We ran r2SCAN+rVV10 on struvite-type RbMgAsO4·6H2O and found that its energy above hull is 0.0 meV/atom, its cohesive energy is 3.89 eV/atom and its density is 2.46 g/cm³.
When RbK2PdF5 [P4/mbm] is calculated with r2SCAN, the energy above hull is 0.0 meV/atom, the cohesive energy is 3.72 eV/atom and the density is 3.81 g/cm³.
When FeTiF6 [P-1] is calculated with r2SCAN+U, the energy above hull is 0.0 meV/atom and the density is 3.36 g/cm³.
We ran r2SCAN+U on KNaPuF6 [P-31c] and found that its energy above hull is 99 meV/atom and its density is 4.18 g/cm³.
We ran r2SCAN on Cu3ScS3 [R-3] and found that its energy above hull is 10 meV/atom, its cohesive energy is 4.45 eV/atom and its density is 4.85 g/cm³.
We ran r2SCAN on Pa(SO4)2F [P-3m1] and found that its energy above hull is 0.0 meV/atom, its cohesive energy is 5.18 eV/atom, its density is 5.04 g/cm³ and its formation energy with spin-orbit coupling is -2.196 eV/atom.
When OsCl2F3 [P-1] is calculated with r2SCAN+rVV10, the energy above hull is 25 meV/atom, the cohesive energy is 3.73 eV/atom, the density is 4.65 g/cm³ and the formation energy with spin-orbit coupling is -1.415 eV/atom.
We ran r2SCAN on CsLaPdO3 [C2/m] and found that its energy above hull is 0.0 meV/atom, its cohesive energy is 5.03 eV/atom and its density is 6.54 g/cm³.
We ran r2SCAN+rVV10 on FrCrTe2 [R3m] and found that its energy above hull is 0.0 meV/atom, its density is 6.68 g/cm³ and its formation energy with spin-orbit coupling is -0.759 eV/atom.
When C30H18N6 [P-1] is calculated with r2SCAN+rVV10, the energy above hull is 278 meV/atom, the cohesive energy is 5.48 eV/atom and the density is 1.45 g/cm³.
When Bi2Cu(SeO3)4 [P2_1/c] is calculated with r2SCAN, the energy above hull is 0.0 meV/atom, the cohesive energy is 3.76 eV/atom, the density is 5.66 g/cm³ and the formation energy with spin-orbit coupling is -0.927 eV/atom.
When CsScSe4 [P4/nbm] is calculated with r2SCAN+rVV10, the energy above hull is 34 meV/atom, the cohesive energy is 3.88 eV/atom and the density is 5.03 g/cm³.
When Ba3AlSi2 [P2_1/c] is calculated with r2SCAN, the energy above hull is 87 meV/atom, the cohesive energy is 3.56 eV/atom and the density is 3.83 g/cm³.
When KNaCeBr6 [P4_2nm] is calculated with r2SCAN+rVV10, the energy above hull is 41 meV/atom, the cohesive energy is 3.50 eV/atom and the density is 3.47 g/cm³.
When K2Li2ThSe4 [C2/m] is calculated with r2SCAN+rVV10, the energy above hull is 12 meV/atom, the cohesive energy is 4.17 eV/atom, the density is 4.41 g/cm³ and the formation energy with spin-orbit coupling is -1.695 eV/atom.
We ran r2SCAN on AlP3O9 [P-3c1] and found that its energy above hull is 5 meV/atom, its cohesive energy is 5.57 eV/atom and its density is 2.73 g/cm³. Experimentally, AlP3O9 (phase not stated) has a density of 2.78 g/cm³ (298 K).
We ran r2SCAN+rVV10 on KTlCdTe2 [C2/m] and found that its energy above hull is 34 meV/atom, its cohesive energy is 2.61 eV/atom, its density is 5.59 g/cm³ and its formation energy with spin-orbit coupling is -0.663 eV/atom.
We ran r2SCAN+rVV10 on orthorhombic NH4H2PO4 and found that its energy above hull is 15 meV/atom, its cohesive energy is 4.09 eV/atom and its density is 1.65 g/cm³. In the lab, NH4H2PO4 (phase not stated) shows a density of 1803 kg/m³ (single crystal, tetragonal -42m).
We ran r2SCAN+rVV10 on C9H16ClNO5 [P-1] and found that its energy above hull is 124 meV/atom, its cohesive energy is 4.50 eV/atom and its density is 1.49 g/cm³.
When Rb2Re3Se6 [C2/c] is calculated with r2SCAN+rVV10, the energy above hull is 0.0 meV/atom, the cohesive energy is 4.60 eV/atom, the density is 7.23 g/cm³ and the formation energy with spin-orbit coupling is -0.768 eV/atom.
When RbMgBrCl2 [P4/mmm] is calculated with r2SCAN+rVV10, the energy above hull is 17 meV/atom, the cohesive energy is 3.49 eV/atom and the density is 3.29 g/cm³.
When KLiCdS2 [P3m1] is calculated with r2SCAN, the energy above hull is 10 meV/atom, the cohesive energy is 3.11 eV/atom and the density is 3.17 g/cm³.
When NaCu4O(PO4)2Cl [P2_1/c] is calculated with r2SCAN, the energy above hull is 0.0 meV/atom, the cohesive energy is 4.57 eV/atom and the density is 4.11 g/cm³.
When Cs2Mg2Te2Se [C2/m] is calculated with r2SCAN+rVV10, the energy above hull is 18 meV/atom, the cohesive energy is 3.17 eV/atom, the density is 4.13 g/cm³ and the formation energy with spin-orbit coupling is -1.325 eV/atom.
When Ca2MgRhO6 [C2/m] is calculated with r2SCAN, the energy above hull is 44 meV/atom, the cohesive energy is 5.01 eV/atom and the density is 4.42 g/cm³.
When K2Hg2HfI6 [C2/m] is calculated with r2SCAN+rVV10, the energy above hull is 115 meV/atom, the cohesive energy is 2.70 eV/atom, the density is 5.16 g/cm³ and the formation energy with spin-orbit coupling is -0.971 eV/atom.
When LiBa2AgO4 [P4/mmm] is calculated with r2SCAN, the energy above hull is 30 meV/atom, the cohesive energy is 4.39 eV/atom and the density is 5.89 g/cm³.
When CsGd2Cu3S5 [Cmcm] is calculated with r2SCAN, the energy above hull is 6 meV/atom, the cohesive energy is 4.62 eV/atom and the density is 5.56 g/cm³.
When Pb2CdO2IBr [Cm] is calculated with r2SCAN+rVV10, the energy above hull is 5 meV/atom, the cohesive energy is 3.49 eV/atom, the density is 7.50 g/cm³ and the formation energy with spin-orbit coupling is -1.102 eV/atom.
When KAg2F4 [C2/c] is calculated with r2SCAN, the energy above hull is 26 meV/atom, the cohesive energy is 3.21 eV/atom and the density is 4.82 g/cm³.
We ran r2SCAN+U+rVV10 on (NH4)2MnCl4·2H2O [I-42m] and found that its energy above hull is 0.0 meV/atom and its density is 2.01 g/cm³. Measurements on (NH4)2MnCl4(H2O)2 (K2CuCl4(H2O)2 type, tetragonal, P42/mnm) find a density of 1.906 g/cm³ (X-ray density).
We ran r2SCAN+rVV10 on Nb3SeICl6 [P3m1] and found that its energy above hull is 7 meV/atom, its cohesive energy is 4.43 eV/atom, its density is 4.34 g/cm³ and its formation energy with spin-orbit coupling is -1.484 eV/atom.